Calculated properties

vacancy-ordered double perovskite cesium tellurium chloride by r2SCAN => density 3.40 g/cm³, formation energy ΔE_cp relative to the most competing phases -95 meV atom⁻¹, E_coh 2.80 eV per atom; vs experiment: density = 3.501 g/cm³ (K2PtCl6 type, 298 K, pycnometry in toluene)
amorphous Ge45Te39Se16 by r2SCAN+rVV10 (remark: a learned potential made the glass) => density 5.275 g/cm³, elastic modulus 27.342 GPa, mean coordination number 2.896, avg. bond length 2.630 Å, formation energy per atom -0.003 eV per atom
orthorhombic Ga2In4P3As3 (Pmm2) by r2SCAN => density 5.045 g/cm³, mean NN distance 2.511 Å, cell parameter a 4.132 Å, unit cell dimension b 4.133 Å, lattice parameter c 17.66 Å, avg. NN distance at the As site (4 neighbors) 2.568 Å
tetragonal AlTa3 (P4/mmm) by r2SCAN => density 13.62 g/cm³, mean NN distance 2.826 Å, cell parameter a 3.390 Å, lattice parameter c 6.047 Å, d_avg (Ta site to first-shell neighbours) 2.849 Å
Ba4P2O (Cmce) by r2SCAN => density 4.66 g/cm³, formation energy ΔE_cp relative to the most competing phases -15 meV atom⁻¹, E_coh 4.23 eV per atom
amorphous Ni74Si6B20 (at.%) by r2SCAN (remark: a learned potential made the glass) => density 8.123 g/cm³, mean coordination number 11.783, avg. bond length 2.374 Å, formation energy per atom -0.176 eV per atom
tetragonal Cs2GeSi (I-4c2) by r2SCAN => density 3.96 g/cm³, formation energy ΔE_cp relative to the most competing phases 13 meV atom⁻¹, E_coh 2.71 eV per atom
rhombohedral Sc5N4 (R-3m) by r2SCAN => density 4.01 g/cm³, formation energy ΔE_cp relative to the most competing phases 16 meV atom⁻¹, E_coh 6.30 eV per atom, electronic DOS g(E_F) 0.28 per eV per atom